r²SCAN+rVV10 run on Rb2SeTe2Tl2 [C2/m] finished: electric field gradient (EFG) V_zz at tellurium nuclei = -15.9 ×10²¹ V/m², electric field gradient (EFG) V_zz at selenium nuclei = 50.0 ×10²¹ V/m², EFG asymmetry (Se) = 0.03
PET-OMat-S (machine-learned potential) run on AlB2P2Sb [P3m1] finished: G_VRH = 66.80 GPa, modulus of elasticity (Hill average) = 163.9 GPa, c11 = 182.8 GPa, c12 = 49.19 GPa, c13 = 50.13 GPa, c33 = 241.6 GPa
r²SCAN run on BBaNaO3 [C2/m] finished: rms vibrational amplitude of sodium along a single axis at T = 298 K = 0.113 Å, rms vibrational amplitude of barium along a single axis at T = 298 K = 0.090 Å, rms vibrational amplitude of boron along a single axis at T = 298 K = 0.086 Å, rms vibrational amplitude of oxygen along a single axis at T = 298 K = 0.113 Å
HSE06 run on AmCsS3Zn [Cmcm] finished: calculated energy gap = 1.6 eV
CCSD(T) embedded in RPA+ run on O2Ti, migration of the Si interstitial, anatase, q = +4 (remark: this method missed its lab check) finished: 3D migration barrier = 1.76 eV
PBEsol run on CoPt [Pmma] finished: resistivity ρ_a at T = 300 K = 5.5 μΩ cm, 300 K resistivity in the b direction = 5.4 μΩ cm, ρ (I ∥ c) at 300 K = 5.0 μΩ cm; vs experiment: CoPt (P4/mmm): resistivity = 28 μΩ cm (298 K, commercial permanent-magnet alloy, 76.7 wt% Pt); CoPt (P4/mmm): resistivity = 28 μΩ cm (equiatomic permanent-magnet alloy)
r²SCAN+rVV10 run on Pnma GdGaO3(001) on P21/c LaTaO4(001) finished: work of separation = 1.79 J/m2, minimum interfacial distance = 2.09 Å, interface dipole = 0.00498 eV
r²SCAN+D3(BJ)-ATM run on S3SeVW [P3m1], Sb-on-S substitution (Sb_S) (site 1 of 6), 1 in 18 (remark: doubtful: it includes the strain energy of another functional's geometry) finished: energy of substitution = 3.0 eV
PBEsol run on Ir3La8SeTe4 [R-3m], neutral Se antisite on the Ir site (Se_Ir), 32-atom cell, from the pure elements finished: formation energy E_f = -3.0 eV
r²SCAN run on BiGaO6Se [P312] finished: calculated energy gap = 2.1 eV
r²SCAN run on CoRh3 [Imm2] finished: average volume per atom = 13 A^3/atom
r²SCAN+rVV10 run on Ba3In2As4 [C2/c] finished: electron effective mass along b = 0.17 m0, electron effective mass at 19° from the normal to the ab plane = 0.31 m0, electron effective mass at 19° from the a axis = 1.5 m0